Calculated properties

Within DFT-HSE06, Fr2PI3Br2 (space group Cm, No. 8) is found to have an average Br nearest-neighbor distance of 2.383 Å and an average I nearest-neighbor distance of 2.825 Å.